DFT results

orthorhombic SrCaSn (space group No. 62), start: r²SCAN / G0W0@r2SCAN / smallest direct quasiparticle gap from G0W0 on top of r2SCAN: 0.85 eV / direct QP gap minus fundamental QP gap (G_0W_0 from r2SCAN): 0.00 eV
monoclinic EuB$_3$O$_6$ (space group No. 15) / r²SCAN / mass density: 4.64 g/cm3 / E$_{compound}$ − E$_{competing}$ phases: 19 meV/atom / cohesive energy (E$_{coh}$): 6.57 eV per atom
monoclinic Li$_2$Mn$_3$B$_2$O$_7$ (space group No. 9) / r²SCAN / mean atomic volume: 9.5 Å³/atom
rhombohedral NaAlS$_2$ (space group No. 166) / HSE06 / calculated E$_g$ (direct): 4.08 eV